Computed values

[r²SCAN] Pd5Au2Al (I4/mmm, #139): bulk modulus = 175 GPa
[HSE06] In2S3 (R-3c), O on S's site (remark: further charges may be stable): transition level above valence band (+4/0) = 0.52 eV, transition level below conduction band (+4/0) = 0.87 eV